According to SevenNet-l3i5 (machine-learned potential), Ca$_2$O$_8$STe in P-4m2 has a cell volume V of 352.6 Å³ and a number of formula units Z of 1.